Calculated properties

## C18H15BrF3NO (P1)
r²SCAN + spin-orbit coupling results
valence spin splitting: 1 meV
conduction spin splitting: 0.00 meV

## Rb2KTlCl6 (P21/c)
r²SCAN + spin-orbit coupling results
valence spin splitting: 0.00 meV
valence spin splitting coefficient α: 0.00 eV Å
conduction spin splitting: 0.00 meV
conduction spin splitting coefficient α: 0.00 eV Å

## YI2F (Immm)
r²SCAN + spin-orbit coupling results
valence spin splitting: 0.00 meV
valence spin splitting coefficient α: 0.00 eV Å
conduction spin splitting: 0.00 meV
conduction spin splitting coefficient α: 0.00 eV Å

## InB5O8(OH)2 (C2)
r²SCAN + spin-orbit coupling results
valence spin splitting: 3 meV
conduction spin splitting: 0.00 meV

## C20H20AgF6N4Sb (I-4)
r²SCAN + spin-orbit coupling results
valence spin splitting: 3 meV
conduction spin splitting: 0.00 meV

## C24H22O12P4Rb2 (P-1)
r²SCAN + spin-orbit coupling results
valence spin splitting: 0.00 meV
valence spin splitting coefficient α: 0.00 eV Å
conduction spin splitting: 0.00 meV
conduction spin splitting coefficient α: 0.00 eV Å

## RbGaTe2 (I4/mcm)
r²SCAN + spin-orbit coupling results
valence spin splitting: 0.00 meV
valence spin splitting coefficient α: 0.00 eV Å
conduction spin splitting: 0.00 meV
conduction spin splitting coefficient α: 0.00 eV Å

## Ag2Mo2O7 (C2/m)
r²SCAN + spin-orbit coupling results
valence spin splitting: 0.00 meV
valence spin splitting coefficient α: 0.00 eV Å
conduction spin splitting: 0.00 meV
conduction spin splitting coefficient α: 0.00 eV Å

## KNaCeSe3 (P21/m)
r²SCAN + spin-orbit coupling results
valence spin splitting: 0.00 meV
valence spin splitting coefficient α: 0.00 eV Å
conduction spin splitting: 0.00 meV
conduction spin splitting coefficient α: 0.00 eV Å

## Bi2InSe4Cl (C2/m)
r²SCAN + spin-orbit coupling results
valence spin splitting: 0.00 meV
valence spin splitting coefficient α: 0.00 eV Å
conduction spin splitting: 0.00 meV
conduction spin splitting coefficient α: 0.00 eV Å

## Sr3Pb3SnS8 (R-3m)
r²SCAN + spin-orbit coupling results
valence spin splitting: 0.00 meV
valence spin splitting coefficient α: 0.00 eV Å
conduction spin splitting: 0.00 meV
conduction spin splitting coefficient α: 0.00 eV Å

## Ac2IF5 (Immm)
r²SCAN + spin-orbit coupling results
valence spin splitting: 0.00 meV
valence spin splitting coefficient α: 0.00 eV Å
conduction spin splitting: 0.00 meV
conduction spin splitting coefficient α: 0.00 eV Å

## Hg2VO3(PO4) (Cm)
r²SCAN + spin-orbit coupling results
valence spin splitting: 4 meV
valence spin splitting coefficient α: 0.16 eV Å
conduction spin splitting: 0.00 meV

## K4Sn3Se8 (Ccce)
r²SCAN + spin-orbit coupling results
valence spin splitting: 0.00 meV
valence spin splitting coefficient α: 0.00 eV Å
conduction spin splitting: 0.00 meV
conduction spin splitting coefficient α: 0.00 eV Å

## BiPtScO6 (P4_2nm)
r²SCAN + spin-orbit coupling results
valence spin splitting: 15 meV
conduction spin splitting: 10 meV
conduction spin splitting coefficient α: 0.24 eV Å

## HgCN2 (P2_1/c)
r²SCAN + spin-orbit coupling results
valence spin splitting: 0.00 meV
valence spin splitting coefficient α: 0.00 eV Å
conduction spin splitting: 0.00 meV
conduction spin splitting coefficient α: 0.00 eV Å

## C14H14N4S2 (P21/c)
r²SCAN + spin-orbit coupling results
valence spin splitting: 0.00 meV
valence spin splitting coefficient α: 0.00 eV Å
conduction spin splitting: 0.00 meV
conduction spin splitting coefficient α: 0.00 eV Å

## K6I5Br (C2/m)
r²SCAN + spin-orbit coupling results
valence spin splitting: 0.00 meV
valence spin splitting coefficient α: 0.00 eV Å
conduction spin splitting: 0.00 meV
conduction spin splitting coefficient α: 0.00 eV Å

## NH4(HF)3F (R3c)
r²SCAN + spin-orbit coupling results
valence spin splitting: 4 meV
conduction spin splitting: 0.00 meV

## BaCd2F6 (P-31m)
r²SCAN + spin-orbit coupling results
valence spin splitting: 0.00 meV
valence spin splitting coefficient α: 0.00 eV Å
conduction spin splitting: 0.00 meV
conduction spin splitting coefficient α: 0.00 eV Å

## Tl2TiBr2Cl4 (C2/m)
r²SCAN + spin-orbit coupling results
valence spin splitting: 0.00 meV
valence spin splitting coefficient α: 0.00 eV Å
conduction spin splitting: 0.00 meV
conduction spin splitting coefficient α: 0.00 eV Å

## NaCeAgS3 (P2_1/m)
r²SCAN + spin-orbit coupling results
valence spin splitting: 0.00 meV
valence spin splitting coefficient α: 0.00 eV Å
conduction spin splitting: 0.00 meV
conduction spin splitting coefficient α: 0.00 eV Å

## KTlPbS2 (C2/m)
r²SCAN + spin-orbit coupling results
valence spin splitting: 0.00 meV
valence spin splitting coefficient α: 0.00 eV Å
conduction spin splitting: 0.00 meV
conduction spin splitting coefficient α: 0.00 eV Å

## gamma-NaAsSe2
r²SCAN + spin-orbit coupling results
valence spin splitting: 6 meV
valence spin splitting coefficient α: 0.15 eV Å
conduction spin splitting: 0.00 meV

## ZnV2O6 (P-31m)
r²SCAN + spin-orbit coupling results
valence spin splitting: 0.00 meV
valence spin splitting coefficient α: 0.00 eV Å
conduction spin splitting: 0.00 meV
conduction spin splitting coefficient α: 0.00 eV Å

## Rb2Na3H5 (C2/m)
r²SCAN + spin-orbit coupling results
valence spin splitting: 0.00 meV
valence spin splitting coefficient α: 0.00 eV Å
conduction spin splitting: 0.00 meV
conduction spin splitting coefficient α: 0.00 eV Å

## C13H16O3Si (Cc)
r²SCAN + spin-orbit coupling results
valence spin splitting: 0.00 meV
conduction spin splitting: 0.00 meV

## Li13P4N10Cl3 (Fm-3m)
r²SCAN + spin-orbit coupling results
valence spin splitting: 0.00 meV
valence spin splitting coefficient α: 0.00 eV Å
conduction spin splitting: 0.00 meV
conduction spin splitting coefficient α: 0.00 eV Å

## Ca2AgP (P21/m)
r²SCAN + spin-orbit coupling results
valence spin splitting: 0.00 meV
valence spin splitting coefficient α: 0.00 eV Å
conduction spin splitting: 0.00 meV
conduction spin splitting coefficient α: 0.00 eV Å

## Sr4PbO5 (I4)
r²SCAN + spin-orbit coupling results
valence spin splitting: 0.00 meV
conduction spin splitting: 11 meV
conduction spin splitting coefficient α: 0.10 eV Å

## CaCd2TeO6 (P2_1/c)
r²SCAN + spin-orbit coupling results
valence spin splitting: 0.00 meV
valence spin splitting coefficient α: 0.00 eV Å
conduction spin splitting: 0.00 meV
conduction spin splitting coefficient α: 0.00 eV Å

## RbLa2C6O6N6Cl (P6_3/m)
r²SCAN + spin-orbit coupling results
valence spin splitting: 0.00 meV
valence spin splitting coefficient α: 0.00 eV Å
conduction spin splitting: 0.00 meV
conduction spin splitting coefficient α: 0.00 eV Å